Simulation summary

CaLiScIn in F-43m; PBEsol; volume of the conventional unit cell: 383.2 Å³; number of formula units Z: 4